With r²SCAN, we obtain for MnSr3N3 in P6_3/m a phonon entropy S_ph(50 K) of 17.5 J/(mol K), a phonon entropy S_ph(100 K) of 60.2 J/(mol K), a phonon entropy S_ph(200 K) of 136.5 J/(mol K), a phonon entropy S_ph(298 K) of 192.5 J/(mol K), a phonon entropy S_ph(600 K) of 304.5 J/(mol K) and a phonon entropy S_ph(1000 K) of 392.0 J/(mol K).
Calculations on Mg5Ir2 in P63/mmc with r²SCAN yield an energy above hull (E_hull) of 8 meV/atom, a cohesive energy of 3.61 eV atom⁻¹, a total DOS at the Fermi energy of 0.38 per eV per atom, an unrenormalized Sommerfeld coefficient γ_0 of 6.30 mJ/(mol K²), a density of 6.67 g/cm³ and a ΔH_f (incl. SOC) of -0.331 eV atom⁻¹.
With PBEsol+DMFT, we obtain for Nb6CN5 in Amm2 an electronic specific heat coefficient C_el/T of 4.84 mJ/(mol K²).
With PBEsol+DMFT, we obtain for SnNiRhLaSb in P4/nmm (-2% equibiaxial strain in (100)) an electronic specific heat coefficient C_el/T of 8.055 mJ/(mol K²).
With PBEsol+DMFT, we obtain for LaNiSb in P63/mmc an electronic specific heat coefficient C_el/T of 3.468 mJ/(mol K²).
With r²SCAN, we obtain for TaHfScO6 in P4_2nm a phonon entropy S_ph(50 K) of 10.8 J/(mol K), a phonon entropy S_ph(100 K) of 40.5 J/(mol K), a phonon entropy S_ph(200 K) of 108.9 J/(mol K), a phonon entropy S_ph(298 K) of 170.1 J/(mol K), a phonon entropy S_ph(600 K) of 304.2 J/(mol K) and a phonon entropy S_ph(1000 K) of 413.1 J/(mol K).
With r²SCAN, we obtain for Ca2Sr2BaF10 in I4/mmm a phonon entropy S_ph(50 K) of 24 J/(mol K), a phonon entropy S_ph(100 K) of 104 J/(mol K), a phonon entropy S_ph(200 K) of 273 J/(mol K), a phonon entropy S_ph(298 K) of 400 J/(mol K), a phonon entropy S_ph(600 K) of 648 J/(mol K) and a phonon entropy S_ph(1000 K) of 836 J/(mol K).
Calculations on BiBa5P2 in I4/mcm with r2SCAN+rVV10 yield an energy above hull (E_hull) of 0.0 meV/atom, a cohesive energy of 3.80 eV atom⁻¹, a total DOS at the Fermi energy of 0.08 per eV per atom, an unrenormalized Sommerfeld coefficient γ_0 of 1.60 mJ/(mol K²), a density of 5.21 g/cm³ and a ΔH_f (incl. SOC) of -1.201 eV atom⁻¹.
With r2SCAN+rVV10, we obtain for Ag2BaCl6 in Immm an energy above hull (E_hull) of 22 meV/atom, a cohesive energy of 3.20 eV atom⁻¹, a total DOS at the Fermi energy of 0.33 per eV per atom, an unrenormalized Sommerfeld coefficient γ_0 of 7.02 mJ/(mol K²) and a density of 4.01 g/cm³.
Calculations on a-(La2O3)0.5(Ta2O5)0.5 with r2SCAN+rVV10 (remark: a learned potential made the glass) yield a vibrational contribution to the entropy at 300 K of 2.74 k_B per atom and a zero-point energy per atom of 62.7 meV/atom.
Calculations on Pt3IrCo2 in Cmmm with r²SCAN yield an energy above hull (E_hull) of 79 meV/atom, a cohesive energy of 5.65 eV atom⁻¹, a total DOS at the Fermi energy of 0.79 per eV per atom, an unrenormalized Sommerfeld coefficient γ_0 of 11.16 mJ/(mol K²), a density of 17.81 g/cm³ and a ΔH_f (incl. SOC) of -0.039 eV atom⁻¹.
Calculations on Ga4V2Y in I4/mmm with r²SCAN yield an energy above hull (E_hull) of 0.0 meV/atom, a cohesive energy of 4.06 eV atom⁻¹, a total DOS at the Fermi energy of 0.51 per eV per atom, an unrenormalized Sommerfeld coefficient γ_0 of 8.40 mJ/(mol K²) and a density of 6.72 g/cm³.